crystal & space group & method & result \\
\hline
InSc3N4 & Pmm2 & PET-OMAD-S (machine-learned potential) & unit cell volume 108.0 Å³; number of formula units Z 1 \\
Ta$_{3}$Sc$_{5}$B$_{4}$C$_{6}$ & P3m1 & DFT-r2SCAN & unit cell volume (Z = 1) 201.4 Å³ \\
SrCaMgTeO6 & Pc & DFT-r2SCAN & cell volume V (Z = 2) 242.0 Å³ \\
Ni2MnS3 & P63/mmc & DFT-r2SCAN & volume of the unit cell (Z = 4) 360.2 Å³; volume per atom 15.01 Å³ \\
Zr2N2S & P-3m1 & DFT (LDA) & cell volume V 69.80 Å³; number of formula units Z 1 \\
PtRuBaO$_{6}$ & P312 & DFT-PBEsol & unit cell volume (Z = 1) 133.5 Å³ \\
HfO2 & P42/nmc & revPBE & cell volume V (6 atoms) 69.33 Å³ \\
Ti$_{2}$Cs$_{2}$O$_{5}$ & R$\bar{3}$m & r2SCAN+rVV10 & unit-cell volume (hexagonal axes) 525.7 Å³; number of formula units Z 3 \\
SrHN & I4mm & DFT (LDA) & volume of the conventional unit cell 81.13 Å³; number of formula units Z 2 \\
SnCuScS$_{3}$ & P2$_{1}$/m & DFT-PBEsol & unit cell volume 226.0 Å³; number of formula units Z 2 \\
ZnHg$_{2}$Cd$_{3}$Te$_{6}$ & Cm & MACE-MPA-0 (machine-learned potential) & unit-cell volume (Z = 2) 854.7 Å³; volume per atom 35.61 Å³ \\
Pd$_{4}$Ba$_{2}$As$_{3}$Sb & P$\bar{4}$m2 & DFT-PBEsol & cell volume 211.9 Å³; number of formula units Z 1 \\
BiNb2S4 & R-3m & optB88-vdW & conventional cell volume (hexagonal axes, 21 atoms) 439.3 Å³ \\
HgCdS$_{2}$ & P3m1 & Stillinger-Weber (force field) & volume of the conventional unit cell 99.94 Å³; number of formula units Z 1 \\
GaAuK$_{2}$ & R3m & r2SCAN+rVV10 & conventional cell volume (hexagonal axes) 461.5 Å³; number of formula units Z 3; volume per atom 38.46 Å³ \\
Al$_{2}$Ru$_{3}$Ti & P4/mmm & DFT-r2SCAN & unit cell volume 82.02 Å³; number of atoms in the cell 6 \\
RuNbTa & I4mm & HISS & cell volume V 97.83 Å³; number of atoms in the cell 6 \\
TiCoCuSb & I41/amd & DFT-PBE & volume of the conventional unit cell (32 atoms) 506.2 Å³ \\
Zn$_{3}$Ca$_{3}$B$_{2}$N$_{6}$ & I4mm & MACE-MPA-0 (machine-learned potential) & unit cell volume 367.7 Å³; number of atoms in the cell 28 \\
BiSc$_{2}$S & R$\bar{3}$m & DFT-PBEsol & unit-cell volume (hexagonal axes, Z = 3) 253.1 Å³ \\
CoRu2S4 & R3m & DFT-r2SCAN & conventional cell volume (hexagonal axes) 685.0 Å³; number of atoms in the cell 42; volume per atom 16.31 Å³ \\
Cu4WSe5 & P-1 & r2SCAN+rVV10 & cell volume (Z = 8) 1717 Å³ \\
InCd$_{3}$ & Pm$\bar{3}$m & DFT-PBE & volume of the unit cell (4 atoms) 95.80 Å³ \\
HfTa3C4 & Pm-3m & rSCAN & volume of the unit cell 90.88 Å³; number of atoms in the cell 8; volume per atom 11.36 Å³ \\